BAsH2 (P213)
functional: DFT-r2SCAN
unit cell volume: 172.0 Å³
number of formula units Z: 4

LaLuTe3 (Pnma)
functional: r2SCAN+rVV10
unit-cell volume (20 atoms): 624.4 Å³
volume per atom: 31.22 Å³